Formula & Symmetry & System & Functional & Result \\
\hline
RhCu$_{2}$Se$_{4}$ & P2/m & (001) slab, 5.7 Å thick & PBEsol+DMFT & γ$_{el}$ 9.366 mJ/(mol K²) \\
Zn$_{2}$MgNaF$_{8}$ & C2/m & - & DFT-r2SCAN & E$_{hull}$ 34 meV/atom; cohesive energy 3.80 eV per atom; D(E$_{F}$) 0.43 per eV per atom; bare electronic specific heat coefficient γ 12.0 mJ/(mol K²); mass per unit volume 3.90 g/cm³ \\